crystal & space group & theory & remark & result \\
\hline
Na2Be3O4 & R32 & r2SCAN & - & magnetic moment 0.00 μB per formula unit \\
BaHfSe$_{3}$ & No. 62 & r2SCAN+rVV10 & - & magnetic moment per formula unit 0.00 μB \\
CoF$_{3}$ & No. 167 & PBEsol & other calculations of this phase find no net moment & magnetic moment 2.91 μB per formula unit \\
Mg2As2O7 & Cm & r2SCAN+rVV10 & - & total magnetic moment 0.00 μB per formula unit \\